Simulation summary

Crystal  Space group  Method  Im ε_inter at ħω = 3 eV  Im ε_inter at ħω = 5 eV
CaRh4As2  P42/mnm, #136  r²SCAN  9.7  6.3